DFT results

cubic perovskite potassium cadmium trifluoride, conduction-band electrons
functional: HSE06+SOC
Seebeck coefficient at 300 K (doping 1e+18 per cm³): -396 μV/K
Seebeck coefficient at 300 K (doping 1e+19 per cm³): -206 μV/K
Seebeck coefficient at 300 K (doping 1e+20 per cm³): -65 μV/K

La2Si3O9 [P6_3/m], free holes
functional: HSE06+SOC
Seebeck coefficient at 300 K (doping 1e+18 per cm³): 699 μV/K
Seebeck coefficient at 300 K (doping 1e+19 per cm³): 500 μV/K
Seebeck coefficient at 300 K (doping 1e+20 per cm³): 304 μV/K
Seebeck coefficient at 300 K (doping 1e+21 per cm³): 120 μV/K